## SnPbSTe (Pm), 1 + 1 superlattice
GW (G₀W₀@LDA) results
calculated bandgap energy: 0.48 eV

## TiFe3O6 (#1)
r²SCAN+U results
maximum local magnetic moment: 3.94 μ_B
saturation magnetic polarisation J_s: 0.68 T
min(E_non-FM) − E_FM: -78.1 meV per magnetic atom

## AlY2 (#62)
r2SCAN meta-GGA results
total magnetic moment per atom: 0.00 μB/atom

## L10 PdZn (P4/mmm)
DFT (PBEsol) results
θ_D^el: 330.9 K